{"formula": "Cu₃Ga", "sg": "Pm3̄m", "xc": "HISS", "unit cell volume (Z = 1) [Å³]": 49.82}
{"formula": "SnSi₃", "sg": "P6̄m2", "xc": "GFN1-xTB (tight binding)", "volume of the conventional unit cell [Å³]": 194.0, "number of formula units Z": 2}